Calculated properties

Formula & Symmetry & Method & Remark & Result \\
\hline
ZrCuIn2 & P4/mmm & MACE-MPA-0 (machine-learned potential) & - & unit cell volume 79.05 Å³; number of atoms in the cell 4; volume per atom 19.76 Å³ \\
tetragonal Fe2OSe & P4/mmm & rVV10 & not the ground state & cell volume (Z = 1) 56.20 Å³; volume per atom 14.05 Å³ \\
tetragonal Pd5In7 & I4mm & HSE03 & - & unit cell volume 494.7 Å³; number of atoms in the cell 24 \\
orthorhombic MgCu2GeTe4 & Amm2 & PBEsol & - & unit cell volume 448.4 Å³; number of atoms in the cell 16; volume per atom 28.02 Å³ \\
Sc3SbTe2 & P-3m1 & r2SCAN+rVV10 & - & unit cell volume 151.2 Å³; number of formula units Z 1 \\
cubic Sr2NiSbO6 & Fm-3m & PET-OMAD-S (machine-learned potential) & - & unit cell volume (40 atoms) 478.4 Å³; volume per atom 11.96 Å³ \\
AuCr(SO4)2 & C2/m & r2SCAN+U & - & cell volume 339.6 Å³; number of atoms in the cell 24; volume per atom 14.15 Å³ \\
Ca2Ir & Fd-3m & r2SCAN+rVV10 & - & unit-cell volume (48 atoms) 1524 Å³ \\
CdI2-type hafnium(IV) selenide & - & PBE+D3(BJ) & - & cell volume 72.85 Å³; number of formula units Z 1 \\
cubic KAgRbIrH6 & F-43m & PET-OMat-S+D3(BJ) (machine-learned potential) & - & unit-cell volume (Z = 4) 534.7 Å³; volume per atom 13.37 Å³ \\
tetragonal Hf4CN2 & I4/mmm & PBEsol & - & unit-cell volume 185.4 Å³; number of formula units Z 2 \\
orthorhombic SnSi2Ge3 & Imm2 & r2SCAN+rVV10 & - & unit cell volume 280.9 Å³; number of atoms in the cell 12 \\
triclinic Sr3LaTa3O11(O2) & P1 & r2SCAN & - & unit cell volume (Z = 1) 258.2 Å³ \\
tetragonal RbMgLiTe2 & I-4m2 & r2SCAN & - & unit-cell volume 322.9 Å³; number of formula units Z 2 \\
Nb2O5 & Pmmn & r2SCAN & - & cell volume V (14 atoms) 196.2 Å³ \\
trigonal Hg2Ga2Se3Te & P3m1 & PBE+D3(BJ) & - & unit-cell volume 203.6 Å³; number of formula units Z 1 \\
tetragonal LiYb2F5 & I41/a & r2SCAN & - & unit cell volume 381.1 Å³; number of formula units Z 4; volume per atom 11.91 Å³ \\
trigonal BAsH2 & P3m1 & r2SCAN & - & volume of the conventional unit cell 51.64 Å³; number of formula units Z 1 \\
delta-Ni2Al3 & P-3m1 & EAM (force field) & - & conventional cell volume 78.67 Å³; number of formula units Z 1 \\
stannite Cu2HgGeS4 & I-42m & SevenNet-0+D3(BJ) (machine-learned potential) & - & cell volume V 314.5 Å³; number of formula units Z 2 \\
In3GaP4 & P-43m & PBE+D3(BJ) & - & conventional cell volume 193.5 Å³; number of atoms in the cell 8; volume per atom 24.19 Å³ \\
orthorhombic HfAsS & Immm & r2SCAN & - & cell volume (Z = 4) 226.8 Å³ \\
MgSb2O6 & P42/mnm & SevenNet-l3i5 (machine-learned potential) & - & volume of the unit cell 209.6 Å³; number of formula units Z 2; volume per atom 11.65 Å³ \\
monoclinic AgBi2O3F & P21/m & SevenNet-l3i5+D3(BJ) (machine-learned potential) & - & cell volume 229.0 Å³; number of formula units Z 2 \\